First-principles data

| Crystal | Symmetry | Functional | Result |
|---|---|---|---|
| Y$_4$CoPd$_3$ intermetallic | P4/mmm | r2SCAN | distance between the nearest yttrium and cobalt atoms 2.96 angstrom; distance between the nearest yttrium and palladium atoms 3.00 angstrom |
| CaAcInBr6 | P-31c | r2SCAN+rVV10 | distance between the nearest calcium and bromine atoms 2.89 angstrom; distance between the nearest actinium and bromine atoms 3.04 angstrom; distance between the nearest indium and bromine atoms 3.26 angstrom |